First-principles data

At the DFT-PBEsol level, Cd3Zn2Se2Te3 (R3m) shows a heat of formation of -0.4 eV atom⁻¹.

According to r2SCAN+rVV10, GeIn4STe6 (P-3m1) has a volume per atom of 29 Å³ per atom.

At the DFT (r2SCAN) level, Ni2CuGa (P4/mmm) (+4.5% shear strain between [110] and [001]) shows a lowest zone-center optical phonon frequency (negative if imaginary) of 158.1 cm^-1.

According to DFT (r2SCAN), Ce3MnGaS7 (P6_3) (at 300 K) has a 50% quantile of the κ_L-weighted phonon frequency distribution of 34 cm^-1 and a 90% quantile of the κ_L-weighted phonon frequency distribution of 78 cm^-1.

At the HISS level, Y2ScZn6Al6 (Fmmm) (+1.2% uniaxial strain along [001]) shows a DOS near E_F (about ±0.4 eV) of 0.212 states/eV per atom, a strain energy E_s of 1.305 meV atom⁻¹ and a uniaxial stress (tension positive) of 1.866 GPa.

According to HSE12s+SOC, CaLiYIn (F-43m) has an elastic stiffness constant C44 of 39.39 GPa, a Voigt-Reuss-Hill Poisson ratio ν_VRH of 0.201, a polycrystalline P-wave velocity of 4.532 km s⁻¹, a S-wave velocity of the polycrystalline material of 2.774 km s⁻¹ and a Debye temperature (elastic) of 302.7 K.

Measurements on SnSe0.8Te0.2 (alloy, Pnma) find an optical gap of 0.6 eV (298 K, Te content approximately 20%, near solubility limit). At the hybrid DFT (HSE06) level, Sn5TeSe4 (C2/m) shows a calculated E_g^SOC of 0.14 eV.

According to DFT-PBEsol, LuLiSSe (C2/m) (remark: doubtful) has a direction-averaged hole mass m_h (harmonic mean) of 0.445 m_e.

According to DFT-PBEsol, Cu2C2N2SeS (P3m1) (2 + 2 superlattice) has an average electron effective mass of 0.48 m_e.

At the DFT (r2SCAN) level, Y5AuGa4 (P4/mmm) shows a N(E_F) including spin-orbit coupling of 0.44 per eV per atom.

According to r2SCAN+rVV10, Rb2NbSe2S (C2/m) has a Rb 4p orbital occupancy per atom of 6.0, a normalized first moment of the occupied Rb 4p projected density of states about the VBM of -11.30 eV, a Nb 4d orbital occupancy per atom of 4.0, a Se 4p orbital occupancy per atom of 4.8, a normalized first moment of the occupied Se 4p projected density of states about the VBM of -2.30 eV and a S 3p orbital occupancy per atom of 4.6.

At the rev-vdW-DF2 level, TiNbRu4Rh2Al4 (C2/m) shows a DOS near E_F (about ±0.4 eV) of 0.309 states/eV per atom and a mixing energy relative to TiRu2RhAl2 and NbRu2RhAl2 in the Cmmm structure of -8.821 meV atom⁻¹.